crystal; space group; system; theory; remark; result
Co₅₅P₂₅Zr₁₅B₅ metallic glass; -; -; r²SCAN; a learned potential made the glass; "harmonic heat capacity (100 K) 0.217 J/(g K); harmonic heat capacity (150 K) 0.303 J/(g K); harmonic heat capacity (200 K) 0.354 J/(g K); harmonic heat capacity (250 K) 0.385 J/(g K); harmonic heat capacity (300 K) 0.404 J/(g K); harmonic heat capacity (400 K) 0.426 J/(g K)"
tetragonal CsBa₂Cr₂F₁₁; I4/mmm, No. 139; -; r²SCAN+U; -; bulk modulus 43 GPa
monoclinic CaPb₃Ge₂O₈; C2, No. 5; uniaxial strain ∥ [010]: +1%; HSE; -; "theoretical smallest direct gap 4.081 eV; hole mass (harmonic mean over directions) 1.454 m_e; energy relative to the unstrained cell 0.431 meV/atom; uniaxial stress, positive in tension 0.868 GPa"
triclinic Hg(HF)₂(AsF₆)₂; P-1, No. 2; -; r²SCAN+rVV10; -; "vibrational free energy (50 K) 83 meV/atom; vibrational free energy (100 K) 80 meV/atom; vibrational free energy (200 K) 67 meV/atom; vibrational free energy (298 K) 47 meV/atom; vibrational free energy (600 K) -50 meV/atom; vibrational free energy (1000 K) -232 meV/atom"
tetragonal MgGeP₂; P-4m2, No. 115; -; r²SCAN + SOC; The undoped crystal's own electrons and holes change the coefficient by 10 μV/K or more up to 10¹⁸ per cm³ at 600 K and up to 10¹⁹ at 900 K, and the second set's often at heavier doping and lower temperature too. Those values, of which some even have their sign reversed, hang on the gap, and on giving electrons and holes the same relaxation time. r2SCAN usually makes a gap too narrow. HSE06 gives these bands a gap of 1.01 eV; "undoped carriers of each sign (300 K) 5.4e+14 per cm³; undoped carriers of each sign (600 K) 4.2e+17 per cm³; undoped carriers of each sign (900 K) 5.1e+18 per cm³"
rhombohedral NiF₃; R-3, No. 148; temperature: 300 K; r²SCAN+U; -; "median free path (heat carriers) 39 nm; median speed (heat carriers) 3.6 km/s; median lifetime (heat carriers) 11 ps"
Ba2Bi2O2Te3; C2/m; -; r²SCAN+rVV10 and r²SCAN; -; mean longitudinal polar phonon 20 meV
rhombohedral Ni₂AuGe₄; R-3m, No. 166; -; PBEsol + SOC; -; "superconducting gap 0.025 meV; London penetration depth 41 nm; coherence length 4500 nm; Sommerfeld coefficient with phonon enhancement 7.9 mJ/(K² mol of formula units); states of both spins at Fermi level 0.35 per eV per atom; plasma energy 5.7 eV"